V3Mo2Pd (P4/mmm) / r²SCAN / mean Bader basin volume V$_{Bader}$ of V 10.7 Å^3 / mean Bader basin volume V$_{Bader}$ of Mo 17.6 Å^3 / mean Bader basin volume V$_{Bader}$ of Pd 19.1 Å^3
orthorhombic Sc$_3$Ir$_2$Si$_4$ (Pnma, #62) / r²SCAN / mean Bader basin volume V$_{Bader}$ of Sc 10.9 Å^3 / mean Bader basin volume V$_{Bader}$ of Ir 24.6 Å^3 / mean Bader basin volume V$_{Bader}$ of Si 16.3 Å^3
Nb2AlB6 (P6/mmm) / r²SCAN / mean Bader basin volume V$_{Bader}$ of Nb 11.7 Å^3 / mean Bader basin volume V$_{Bader}$ of Al 4.2 Å^3 / mean Bader basin volume V$_{Bader}$ of B 8.9 Å^3
rhombohedral LaYCl$_6$ (R-3, #148) / r²SCAN+rVV10 / mean Bader basin volume V$_{Bader}$ of La 20.9 Å^3 / mean Bader basin volume V$_{Bader}$ of Y 13.9 Å^3 / mean Bader basin volume V$_{Bader}$ of Cl 33.1 Å^3